LuScCu2O2SeS (space group Imm2) by r2SCAN -> cell volume V (32 atoms) 472.5 Å³, volume per atom 14.76 Å³
MoWRh4 (space group P-1) by SevenNet-0 (machine-learned potential) -> cell volume V 176.0 Å³, number of formula units Z 2
monoclinic NaLaO(SO₄) (space group P2₁/c) by r2SCAN -> cell volume V 423.4 Å³, number of atoms in the cell 32
antipolar orthorhombic hafnium(IV) oxide by PBEsol -> cell volume V (Z = 8) 271.4 Å³
tetragonal PaWO₄ (space group I4̄m2) by r2SCAN+U -> cell volume V 184.7 Å³, number of atoms in the cell 12
CsCl-type ruthenium monosilicide by CHGNet 0.3.0 (machine-learned potential) -> cell volume V 25.35 Å³, number of atoms in the cell 2
tetragonal Pa₂RhSb₄ (space group P4̄m2) by PBE -> cell volume V (7 atoms) 177.0 Å³, volume per atom 25.28 Å³
CsKNa2Se2 (space group P-4m2) by PET-OMAD-S (machine-learned potential) -> cell volume V 210.6 Å³, number of formula units Z 1, volume per atom 35.11 Å³